Computed values

Crystal	Symmetry	Theory	Electron effective mass m* [m_0]
Ca2MgSbBi	Cmc21	r2SCAN	0.31